Q: What does r²SCAN give for interstitial O in ZrTiAs (space group I4/mmm)?
A: The change in total cell magnetisation on addition of one oxygen atom is 0.00 μ_B.